First-principles data

| compound | symmetry | theory | remark | result |
|---|---|---|---|---|
| Y5PtZn4 | P4/mmm | DFT (PBEsol) | - | conventional cell volume (10 atoms) 215.2 Å³; volume per atom 21.52 Å³ |
| P4Rh6Sc | P-6 | DFT (r2SCAN) | - | conventional cell volume (11 atoms) 154.0 Å³ |
| HfOs2Si | Fm-3m | DFT (r2SCAN) | - | conventional cell volume 237.3 Å³; number of atoms in the cell 16 |
| AgS | C2/c | DFT (PBEsol) | - | conventional cell volume 152.6 Å³; number of atoms in the cell 8; volume per atom 19.07 Å³ |
| GeSi5 | P3m1 | GFN1-xTB (tight binding) | - | conventional cell volume 268.5 Å³; number of atoms in the cell 12; volume per atom 22.37 Å³ |
| Ta4Re3Cu | Im-3m | DFT (PBE) | - | conventional cell volume (16 atoms) 259.5 Å³ |
| Ge3TaTi2 | P2/m | DFT (PBEsol) | - | conventional cell volume (6 atoms) 93.85 Å³ |
| Ag4As2Rb | P63/mmc | DFT (r2SCAN) | - | conventional cell volume 326.8 Å³; number of atoms in the cell 14 |
| Ga3CrTe6 | P21/m | HSE06+D3 | - | conventional cell volume 574.0 Å³; number of atoms in the cell 20; volume per atom 28.70 Å³ |
| AsB6P2Sb3 | P31m | DFT (PBEsol) | - | conventional cell volume (Z = 1) 179.4 Å³; volume per atom 14.95 Å³ |
| molybdenum | Im-3m | PET-OMAD-S (machine-learned potential) | - | conventional cell volume 30.66 Å³; number of atoms in the cell 2; volume per atom 15.33 Å³ |
| Ge3Ir4NiPd3Si5 | Pm | PET-OMat-S (machine-learned potential) | - | conventional cell volume 240.3 Å³; number of atoms in the cell 16 |
| MoNbSi4TiV | Pmm2 | PET-MAD-S 1.6 (machine-learned potential) | doubtful: it relaxed to a cell whose proportions differ from the given one's by over 8% | conventional cell volume (Z = 1) 116.4 Å³ |
| AgAuK2 | Cmcm | r2SCAN+rVV10 | - | conventional cell volume (Z = 4) 467.2 Å³; volume per atom 29.20 Å³ |
| BaHf2PbS6 | Pmn21 | HSEsol | - | conventional cell volume (20 atoms) 464.2 Å³ |
| CdHgSTe | Pmm2 | r2SCAN0 | - | conventional cell volume 119.2 Å³; number of formula units Z 1; volume per atom 29.79 Å³ |
| NpIr2P2 | P4/nmm | DFT (r2SCAN) | - | conventional cell volume 163.3 Å³; number of atoms in the cell 10 |
| Rh5Ir3 | P4/mmm | DFT (r2SCAN) | - | conventional cell volume (Z = 1) 111.2 Å³; volume per atom 13.90 Å³ |
| I4PuRb | C2/m | r2SCAN+rVV10 | - | conventional cell volume 561.2 Å³; number of formula units Z 2 |
| AuBiF6 | Fm-3m | DFT (LDA) | - | conventional cell volume (32 atoms) 626.0 Å³; volume per atom 19.56 Å³ |
| Mg2MoN3 | C2/c | DFT (PBEsol) | - | conventional cell volume 280.6 Å³; number of formula units Z 4; volume per atom 11.69 Å³ |
| Au2LaPb2 | I4/mmm | HSEsol | - | conventional cell volume 257.0 Å³; number of formula units Z 2 |
| GeNa2O6Te | R-3 | DFT (PBEsol) | - | conventional cell volume (hexagonal axes) 317.9 Å³; number of formula units Z 3; volume per atom 10.60 Å³ |
| cubic LaFeO3 | Pm-3m | CHGNet 0.3.0 (machine-learned potential) | - | conventional cell volume 61.92 Å³; number of atoms in the cell 5 |